Calculated properties

| formula | space group | case | method | remark | result |
|---|---|---|---|---|---|
| Rb3NaRu2O8 | P-3m1 | - | DFT (r2SCAN) | - | mass density 4.03 g/cm3; signed distance to the hull of all other phases (positive above) 1 meV per atom; cohesive energy 4.23 eV atom⁻¹ |
| rhombohedral graphite (C) | R-3m | -2% uniaxial strain along [11-20] | GFN1-xTB (tight binding) | - | lowest q = 0 optical phonon frequency ν_opt (minus sign if imaginary) 754.8 cm-1 |
| tetragonal Sc4HfRu | P4/mmm, No. 123 | - | DFT (PBEsol) | - | B_0 77 GPa |
| tetragonal ScGeSbO6 | P4_2nm, No. 102 | Ge antisite on the Sb site | r²SCAN with HSE06 band edges | further charges may be stable | zero-phonon line energy E_ZPL for capture of an electron by the defect with charge 0 2.82 eV; lattice relaxation energy for electron capture by the 0 charge state 1.20 eV; ⟨ħω⟩ (e⁻ capture, initial q = 0) 60 meV; lower limit on the Huang–Rhys factor for electron capture by a center of charge 0 20.1; classical barrier for electron capture by multiphonon emission at a center of charge 0 0.54 eV; PL peak position for radiative electron capture by the 0 charge state 1.62 eV |